Simulation summary

Compound	Symmetry	Functional	Result
CsHgAsS3	P21/c	r²SCAN+rVV10 shifted to the HSE06 gap	index of refraction at 589 nm approximately perpendicular to the bc-plane 2.30; 589 nm refractive index for polarization 10° off the c-axis 2.52; b-axis refractive index at 589 nm 2.56
Ba4CuSb3O12	Im-3m	r2SCAN	ΔE_f -2.21 eV atom⁻¹